Simulation summary

[r2SCAN+U] MnNa4O4 (space group P-1): avg. Bader vol. (Na) = 8.8 Å³, avg. Bader vol. (Mn) = 9.4 Å³, avg. Bader vol. (O) = 18.7 Å³
[r2SCAN] Na3UNp2S6 (space group C2/m): avg. Bader vol. (Na) = 9.5 Å³, avg. Bader vol. (U) = 21.3 Å³, avg. Bader vol. (Np) = 21.1 Å³, avg. Bader vol. (S) = 32.8 Å³
[r2SCAN] Ag2AlSr (space group Pnma): avg. Bader vol. (Sr) = 19.8 Å³, avg. Bader vol. (Ag) = 27.9 Å³, avg. Bader vol. (Al) = 16.2 Å³
[r2SCAN+rVV10] BaFrPSe4 (space group P21/m): avg. Bader vol. (Fr) = 43.6 Å³, avg. Bader vol. (Ba) = 27.2 Å³, avg. Bader vol. (P) = 14.5 Å³, avg. Bader vol. (Se) = 36.8 Å³